compound	symmetry	theory	result
Pb2MoO4	Pc	r2SCAN+U	cell volume 233.9 Å³; number of atoms in the cell 14
ZrPdAl	Imma	r2SCAN meta-GGA	volume of the conventional unit cell 204.6 Å³; number of atoms in the cell 12
TiTaMoCo	F-43m	TM	volume of the unit cell (Z = 4) 235.6 Å³; volume per atom 14.73 Å³
Cs4BiNbCl12 (cesium bismuth niobium chloride)	R-3m	r2SCAN meta-GGA	conventional cell volume (hexagonal axes) 1797 Å³; number of atoms in the cell 54